First-principles data

LiSrAs (#62); r2SCAN with spin-orbit coupling; ΔSO (r2SCAN+SOC): 0.269 eV; r2SCAN spin splitting at the valence band maximum: 0.000 meV; Rashba spin-orbit coupling strength at the top of the valence band in r2SCAN: 0.00 eV Å; CBM spin splitting (r2SCAN): 0.000 meV; r2SCAN Rashba coefficient αR at the CBM: 0.00 eV Å